First-principles data

* rhombohedral C12H36AlCl3O6S6 [R-3]: r²SCAN+rVV10 energy above hull (E_hull) 134 meV atom⁻¹, cohesive energy 3.87 eV/atom, density ρ 1.53 g/cc
* triclinic VPdF6 [P-1]: r²SCAN+U energy above hull (E_hull) 0.0 meV atom⁻¹, density ρ 4.37 g/cc
* RbNaPoCl6 [P312]: r²SCAN+rVV10 energy above hull (E_hull) 28 meV atom⁻¹, cohesive energy 2.90 eV/atom, density ρ 3.00 g/cc, energy of formation including the spin-orbit interaction -1.472 eV/atom
* orthorhombic PbNaCs2Br5 [Cmc21]: r²SCAN+rVV10 energy above hull (E_hull) 37 meV atom⁻¹, cohesive energy 3.12 eV/atom, density ρ 4.45 g/cc, energy of formation including the spin-orbit interaction -1.616 eV/atom
* CsKPuCl6 [P-31c]: r²SCAN+rVV10 energy above hull (E_hull) 62 meV atom⁻¹, cohesive energy 3.72 eV/atom, density ρ 3.12 g/cc, energy of formation including the spin-orbit interaction -2.260 eV/atom
* monoclinic GdCs3P2S8 [P21]: r²SCAN+rVV10 energy above hull (E_hull) 0.0 meV atom⁻¹, cohesive energy 4.03 eV/atom, density ρ 3.68 g/cc
* orthorhombic C8H20N2O2Sn [Aea2]: r²SCAN+rVV10 energy above hull (E_hull) 153 meV atom⁻¹, cohesive energy 4.10 eV/atom, density ρ 1.72 g/cc, energy of formation including the spin-orbit interaction -0.249 eV/atom
* orthorhombic AcTeBr [Pnma]: r²SCAN+rVV10 energy above hull (E_hull) 0.0 meV atom⁻¹, cohesive energy 4.78 eV/atom, density ρ 7.33 g/cc, energy of formation including the spin-orbit interaction -2.156 eV/atom
* cubic NiCaK2F6 [Fm-3m]: r²SCAN+U energy above hull (E_hull) 21 meV atom⁻¹, density ρ 3.25 g/cc
* Cs2Cd3SiAs4 [C222]: r²SCAN+rVV10 energy above hull (E_hull) 16 meV atom⁻¹, cohesive energy 2.68 eV/atom, density ρ 5.45 g/cc
* orthorhombic CoC4N2H4Cl2 [Cmmm]: r²SCAN+rVV10 energy above hull (E_hull) 182 meV atom⁻¹, cohesive energy 4.69 eV/atom, density ρ 2.38 g/cc
* monoclinic EuFrPS4 [P21/m]: r²SCAN+rVV10 energy above hull (E_hull) 0.0 meV atom⁻¹, density ρ 4.60 g/cc, energy of formation including the spin-orbit interaction -1.373 eV/atom
* orthorhombic ScAgGeS3 [Pnma]: DFT (r2SCAN) energy above hull (E_hull) 83 meV atom⁻¹, cohesive energy 4.26 eV/atom, density ρ 4.26 g/cc
* trigonal VLiRbCl6 [P312]: r²SCAN+U+rVV10 energy above hull (E_hull) 54 meV atom⁻¹, density ρ 2.40 g/cc
* CrP2F [Cmcm]: DFT (r2SCAN) energy above hull (E_hull) 366 meV atom⁻¹, cohesive energy 3.69 eV/atom, density ρ 3.49 g/cc
* rhombohedral HfHgSe2 [R-3m]: r²SCAN+rVV10 energy above hull (E_hull) 45 meV atom⁻¹, cohesive energy 4.32 eV/atom, density ρ 8.33 g/cc, energy of formation including the spin-orbit interaction -1.092 eV/atom
* rhombohedral YKTe2 [R-3m]: r²SCAN+rVV10 energy above hull (E_hull) 0.0 meV atom⁻¹, cohesive energy 4.23 eV/atom, density ρ 4.55 g/cc, energy of formation including the spin-orbit interaction -1.658 eV/atom
* Re4Ge7 [P-4c2]: DFT (r2SCAN) energy above hull (E_hull) 70 meV atom⁻¹, cohesive energy 5.14 eV/atom, density ρ 12.42 g/cc, energy of formation including the spin-orbit interaction 0.109 eV/atom
* monoclinic ULa2LiS6 [P21/c]: DFT (r2SCAN) energy above hull (E_hull) 12 meV atom⁻¹, cohesive energy 5.34 eV/atom, density ρ 5.01 g/cc, energy of formation including the spin-orbit interaction -2.088 eV/atom
* Li5ScCl8 [Cmmm]: DFT (r2SCAN) energy above hull (E_hull) 3 meV atom⁻¹, cohesive energy 3.77 eV/atom, density ρ 2.19 g/cc
* La2NpTaN6 [P21/c]: DFT (r2SCAN) energy above hull (E_hull) 58 meV atom⁻¹, cohesive energy 6.33 eV/atom, density ρ 9.32 g/cc, energy of formation including the spin-orbit interaction -1.473 eV/atom
* orthorhombic SnCdCs2 [Cmcm]: DFT (r2SCAN) energy above hull (E_hull) 0.0 meV atom⁻¹, cohesive energy 1.72 eV/atom, density ρ 4.41 g/cc, energy of formation including the spin-orbit interaction -0.303 eV/atom
* sanguite (potassium copper trichloride): r²SCAN+rVV10 energy above hull (E_hull) 22 meV atom⁻¹, cohesive energy 3.20 eV/atom, density ρ 2.85 g/cc [experiment: density = 2.86 g/cm³ (monoclinic)]
* monoclinic SnMg5Br12 [C2/m]: r²SCAN+rVV10 energy above hull (E_hull) 22 meV atom⁻¹, cohesive energy 3.23 eV/atom, density ρ 3.98 g/cc, energy of formation including the spin-orbit interaction -1.536 eV/atom
* SrCoHf2N4 [Cmcm]: DFT (r2SCAN) energy above hull (E_hull) 0.0 meV atom⁻¹, cohesive energy 6.18 eV/atom, density ρ 9.13 g/cc, energy of formation including the spin-orbit interaction -1.381 eV/atom
* triclinic PdAgNa2F6 [P1]: DFT (r2SCAN) energy above hull (E_hull) 27 meV atom⁻¹, cohesive energy 3.48 eV/atom, density ρ 4.39 g/cc
* Na2YNpTe4 [P2/m]: r²SCAN+rVV10 energy above hull (E_hull) 2 meV atom⁻¹, cohesive energy 4.15 eV/atom, density ρ 5.73 g/cc, energy of formation including the spin-orbit interaction -1.401 eV/atom
* triclinic CuC4N10H10Cl2 [P-1]: r²SCAN+rVV10 energy above hull (E_hull) 254 meV atom⁻¹, cohesive energy 4.15 eV/atom, density ρ 2.07 g/cc
* rhombohedral GdRbO2 [R-3m]: DFT (r2SCAN) energy above hull (E_hull) 0.0 meV atom⁻¹, cohesive energy 5.48 eV/atom, density ρ 6.44 g/cc
* trigonal Sb2Te3 (antimony(III) telluride) [P-3m1]: r²SCAN+rVV10 energy above hull (E_hull) 0.0 meV atom⁻¹, cohesive energy 2.75 eV/atom, density ρ 6.23 g/cc, energy of formation including the spin-orbit interaction -0.120 eV/atom [experiment: Sb2Te3 (R-3m): cohesive energy = 2.53 eV per atom (heats of formation), formation enthalpy = -14 kcal/mol (reduced to 298 K from high-temperature data, EMF); Sb2Te3 (tetradymite, R-3m): density = 6.44 g/cm³]
* monoclinic VO(SeO3) (vanadyl selenite) [P21/c]: r²SCAN+U energy above hull (E_hull) 8 meV atom⁻¹, density ρ 4.16 g/cc
* La2ZnIrO6 [P21/c]: DFT (r2SCAN) energy above hull (E_hull) 12 meV atom⁻¹, cohesive energy 5.83 eV/atom, density ρ 8.32 g/cc, energy of formation including the spin-orbit interaction -2.494 eV/atom, SOC-corrected cohesive energy 5.76 eV/atom